Zn$_{3}$Sc$_{3}$N$_{5}$ [P6$_{3}$/mmc] by r2SCAN → total spin moment 0.00 μB/formula unit
RbY$_{2}$ThO$_{2}$N$_{2}$ [R$\bar{3}$m] by r2SCAN+rVV10 → magnetic moment per formula unit 0.00 μB
MoRu$_{2}$B$_{2}$ [Cmmm] by r2SCAN → net magnetic moment 0.00 μB/formula unit
KSeO2F [Pc] by r2SCANh → magnetic moment per formula unit 0.00 μB